Calculated properties

When NbMo8 (I4/mmm) is calculated with r2SCAN meta-GGA, the niobium 4d occupation number per atom is 4.1, the band center ε_4d − E_F of occupied Nb states is -2.60 eV, the molybdenum 4d occupation number per atom is 5.1 and the band center ε_4d − E_F of occupied Mo states is -2.82 eV.
We ran r2SCAN meta-GGA on the (100) surface of chromium palladium nitride (Cr3PdN) (No. 115) (top layer Cr2N, then CrPd) and found that its E_vac − E_F is 4.01 eV.
When thallium rhodium uranium sulfide (Tl2Rh2US6) (No. 12) is calculated with r2SCAN meta-GGA, the magnetic moment is 0.00 Bohr magnetons per atom.
When barium ruthenium oxide (BaRu2O6) (No. 162) (for T = 600 K) is calculated with r2SCAN meta-GGA, the median heat-carrier speed in the most thermally conductive direction is 2.1 km s⁻¹ and the median τ of heat-carrying phonons along the κ_max direction is 2.8 ps.